Calculated properties

ullmannite-type PdSbS
functional: a learned potential, harmonic, at constant volume, on a structure that the potential relaxed and DFT didn't
constant-volume heat capacity CV at 298 K (MLIP, harmonic approximation): 69.9 J/(mol K)